{"formula": "Cu3MoAsSe3", "sg": "Cm, monoclinic", "xc": "DFT (r2SCAN)", "remark": "another defect is cheaper", "energy of the cheapest swap of two unlike atoms [eV]": 1.97}
{"formula": "Fe7Ni8Si8", "sg": "F-43m, cubic", "case": "elements: metals", "xc": "DFT (r2SCAN)", "energy of the cheapest swap of two unlike atoms [eV]": 0.06}